DFT results

Calculations on interfacial indium impurity on silicon lattice sites, ZrSi2(010) on Si(001) (1.69×10¹⁴ cm⁻²) with r2SCAN (remark: the contact is strongly strained; an idealized interface; this method failed its lab check) yield an impurity energy at the interface relative to the Si interior of -0.83 eV, an E(solute at interface) − E(solute in bulk ZrSi2) of 0.42 eV and a dopant energy difference (ZrSi2 interior minus Si interior) of -1.25 eV.
With r2SCAN, we obtain for Be substituting for Ga or In at the In0.5Ga0.5As/InP(001) interface (0.72×10¹⁴ cm⁻²) an E(solute at interface) − E(solute in bulk InP) of -0.17 eV and an E(solute at interface) − E(solute in bulk In0.5Ga0.5As) of 0.00 eV.
With HSE06, we obtain for O as an interstitial at the interface of Ge on Si(110) (1.59×10¹⁴ per cm²) an impurity energy at the interface relative to the Si interior of -0.03 eV, an impurity energy at the interface relative to the Ge interior of -1.60 eV, a transfer energy from bulk Si to bulk Ge of 1.57 eV and a band offset shift (Ge − Si) of 0.01 eV.
With HSE06, we obtain for interfacial indium impurity on silicon lattice sites, Er3Si5(0001) on Si(111) (1.3×10¹⁴ cm⁻²) (remark: the reference site may not be converged; an idealized interface; the same calculation in r2SCAN failed its lab check) an impurity energy at the interface relative to the Si interior of -1.17 eV, an E(solute at interface) − E(solute in bulk Er3Si5) of 0.08 eV and a dopant energy difference (Er3Si5 interior minus Si interior) of -1.24 eV.
With r2SCAN, we obtain for NiSi(001)/Si(001) interface with Al substituted for Si (1.12×10¹⁴ cm⁻²) (remark: the contact is strongly strained; an idealized interface; this method failed its lab check) an impurity energy at the interface relative to the Si interior of -1.44 eV, an E(solute at interface) − E(solute in bulk NiSi) of -0.11 eV and a dopant energy difference (NiSi interior minus Si interior) of -1.33 eV.
Calculations on oxygen at an interfacial interstitial position in the NiSi0.5Ge0.5(10-1)/Si0.5Ge0.5(111) contact (1.88×10¹⁴ cm⁻²) with r2SCAN (remark: another sort of site lies lower; an idealized interface; this method failed its lab check) yield an E(solute at interface) − E(solute in bulk Si0.5Ge0.5) of -0.58 eV, an E(solute at interface) − E(solute in bulk NiSi0.5Ge0.5) of -3.32 eV, a dopant energy in bulk NiSi0.5Ge0.5 relative to bulk Si0.5Ge0.5 of 2.73 eV and an n-type SBH modulation by the interfacial dopant, relative to the undoped contact of -0.01 eV.
With HSE06, we obtain for Pt(311) contact on GaN(10-10) with Ga replaced by In at the interface (2.02×10¹⁴ cm⁻²) (remark: an idealized interface; the same calculation in r2SCAN failed its lab check on Si and Ge) an E(solute at interface) − E(solute in bulk GaN) of -0.79 eV and an n-type SBH modulation by the interfacial dopant, relative to the undoped contact of 0.14 eV.
Calculations on chlorine interstitial at the NiGe(212)/Ge(001) interface (1.55×10¹⁴ cm⁻²) with HSE06 (remark: another sort of site lies lower; the contact is strongly strained; an idealized interface; the same calculation in r2SCAN failed its lab check) yield an impurity energy at the interface relative to the Ge interior of -2.01 eV, an E(solute at interface) − E(solute in bulk NiGe) of -3.10 eV and a dopant energy difference (NiGe interior minus Ge interior) of 1.09 eV.
With r2SCAN, we obtain for interfacial antimony impurity on silicon lattice sites, MoSi2(001) on Si(110) (1.59×10¹⁴ cm⁻²) (remark: the contact is strongly strained; the reference site may not be converged; an idealized interface; this method failed its lab check) an impurity energy at the interface relative to the Si interior of -0.97 eV, an E(solute at interface) − E(solute in bulk MoSi2) of -1.79 eV and a dopant energy difference (MoSi2 interior minus Si interior) of 0.82 eV.
With r2SCAN, we obtain for substitutional Se on the Si site at the GaP/Si(001) interface (1.69×10¹⁴ cm⁻²) an impurity energy at the interface relative to the Si interior of -0.16 eV.
Calculations on interfacial tin impurity on silicon lattice sites, TiSi(001) on Si(111) (0.49×10¹⁴ cm⁻²) with r2SCAN (remark: the contact is strongly strained; an idealized interface; this method failed its lab check) yield an impurity energy at the interface relative to the Si interior of -0.46 eV and an E(solute at interface) − E(solute in bulk TiSi) of -1.16 eV.
With r2SCAN, we obtain for interfacial phosphorus impurity on silicon lattice sites, IrSi(001) on Si(111) (0.65×10¹⁴ cm⁻²) (remark: the contact is strongly strained; the reference site may not be converged; an idealized interface; this method failed its lab check) an impurity energy at the interface relative to the Si interior of -0.65 eV and an E(solute at interface) − E(solute in bulk IrSi) of -0.79 eV.
With r2SCAN, we obtain for Al substituting for Ga or In at the In0.25Ga0.75As/GaAs(001) interface (1.56×10¹⁴ cm⁻²) an E(solute at interface) − E(solute in bulk GaAs) of -0.03 eV, an E(solute at interface) − E(solute in bulk In0.25Ga0.75As) of 0.00 eV, a dopant energy in bulk In0.25Ga0.75As relative to bulk GaAs of -0.04 eV and a change in the band offsets of In0.25Ga0.75As relative to GaAs of 0.00 eV.
With r2SCAN, we obtain for Pd impurity at the W site of the WSi2(110)/Si(111) heterointerface (1.95×10¹⁴ cm⁻²) (remark: another sort of site lies lower; the contact is strongly strained; an idealized interface; this method failed its lab check) an E(solute at interface) − E(solute in bulk WSi2) of -1.30 eV.
With r2SCAN, we obtain for type-A CoSi2(111)/Si(111) interface with B substituted for Si (0.65×10¹⁴ cm⁻²) (remark: another sort of site lies lower; a nearly equal site gives another shift; the contact is strongly strained; the reference site may not be converged; an idealized interface; this method failed its lab check) an impurity energy at the interface relative to the Si interior of -0.40 eV and an E(solute at interface) − E(solute in bulk CoSi2) of -1.14 eV.
Calculations on interfacial antimony impurity on silicon lattice sites, PtSi(110) on Si(111) (0.65×10¹⁴ cm⁻²) with r2SCAN (remark: an idealized interface; this method failed its lab check) yield an impurity energy at the interface relative to the Si interior of -1.06 eV, an E(solute at interface) − E(solute in bulk PtSi) of -1.60 eV and an n-type SBH modulation by the interfacial dopant, relative to the undoped contact of -0.05 eV.